With r²SCAN, we obtain for half-Heusler NbCoGe (600 K) a cubic anharmonic force as a percentage of the harmonic force at classical thermal displacements of 15, a 100 × τ_4ph⁻¹/τ_total⁻¹ for heat-carrying modes of 10 and a coherences' conductivity κC as a percentage of total lattice thermal conductivity of 1.
With r²SCAN, we obtain for Er2OS2 (P21/c, #14) (600 K) a cubic anharmonic force as a percentage of the harmonic force at classical thermal displacements of 22, a 100 × τ_4ph⁻¹/τ_total⁻¹ for heat-carrying modes of 9 and a coherences' conductivity κC as a percentage of total lattice thermal conductivity of 16.
With r²SCAN, we obtain for RbScO2 (R-3m, #166) (300 K) a cubic anharmonic force as a percentage of the harmonic force at classical thermal displacements of 16, a 100 × τ_4ph⁻¹/τ_total⁻¹ for heat-carrying modes of 10 and a coherences' conductivity κC as a percentage of total lattice thermal conductivity of 2.
Calculations on calcite-type InBO3 (600 K) with r²SCAN yield a cubic anharmonic force as a percentage of the harmonic force at classical thermal displacements of 19, a 100 × τ_4ph⁻¹/τ_total⁻¹ for heat-carrying modes of 10 and a coherences' conductivity κC as a percentage of total lattice thermal conductivity of 5.
Calculations on V3O7 (Pmmn, #59) (600 K) with r²SCAN+U+rVV10 yield a cubic anharmonic force as a percentage of the harmonic force at classical thermal displacements of 22, a 100 × τ_4ph⁻¹/τ_total⁻¹ for heat-carrying modes of 14 and a coherences' conductivity κC as a percentage of total lattice thermal conductivity of 15.
With r²SCAN, we obtain for TlSc3(BO3)4 (R32) (at 300 K) a cubic anharmonic force as a percentage of the harmonic force at classical thermal displacements of 13, a 100 × τ_4ph⁻¹/τ_total⁻¹ for heat-carrying modes of 10 and a coherences' conductivity κC as a percentage of total lattice thermal conductivity of 20.
Calculations on Ba4Y2Cu6O13 (Pmmm, #47) (300 K) with r²SCAN yield a cubic anharmonic force as a percentage of the harmonic force at classical thermal displacements of 19, a 100 × τ_4ph⁻¹/τ_total⁻¹ for heat-carrying modes of 14 and a coherences' conductivity κC as a percentage of total lattice thermal conductivity of 16.
With r²SCAN, we obtain for In3AlP4 (P-43m, #215) (600 K) a cubic anharmonic force as a percentage of the harmonic force at classical thermal displacements of 23, a 100 × τ_4ph⁻¹/τ_total⁻¹ for heat-carrying modes of 28 and a coherences' conductivity κC as a percentage of total lattice thermal conductivity of 1.
Calculations on Ga2Te3 (I41md, #109) (600 K) with r²SCAN+rVV10 yield a cubic anharmonic force as a percentage of the harmonic force at classical thermal displacements of 28, a 100 × τ_4ph⁻¹/τ_total⁻¹ for heat-carrying modes of 33 and a coherences' conductivity κC as a percentage of total lattice thermal conductivity of 17.
With r²SCAN, we obtain for YAG (Y3Al5O12) (Ia-3d, #230) (600 K) a cubic anharmonic force as a percentage of the harmonic force at classical thermal displacements of 18, a 100 × τ_4ph⁻¹/τ_total⁻¹ for heat-carrying modes of 5 and a coherences' conductivity κC as a percentage of total lattice thermal conductivity of 27.
Calculations on Lu2Ti2O7 (C2/m, #12) (600 K) with r²SCAN yield a cubic anharmonic force as a percentage of the harmonic force at classical thermal displacements of 21, a 100 × τ_4ph⁻¹/τ_total⁻¹ for heat-carrying modes of 17 and a coherences' conductivity κC as a percentage of total lattice thermal conductivity of 18.
With r²SCAN+rVV10, we obtain for beta-CsBiS2 (300 K) a cubic anharmonic force as a percentage of the harmonic force at classical thermal displacements of 22, a 100 × τ_4ph⁻¹/τ_total⁻¹ for heat-carrying modes of 17 and a coherences' conductivity κC as a percentage of total lattice thermal conductivity of 33.